According to PBEsol, intermetallic Ta2NbWCo8 (space group #115) has a unit-cell volume of 145.5 Å³ and a number of atoms in the cell of 12. According to PBEsol, scandium titanium niobium oxide (ScTi2NbO7) (space group #63) has a unit-cell volume of 446.6 Å³ and a number of formula units Z of 4.